Calculated properties

Compound & Space group & Functional & Magnitude of CQ(S) [MHz] & S NQR frequency ν_NQR (highest line) [MHz] & Electric field gradient Vzz at F [×10²¹ V/m²] & EFG asymmetry (F) \\
\hline
GdSF & P4/nmm & DFT (r2SCAN) & 4.52 & 2.26 & 1.53 & 0.00 \\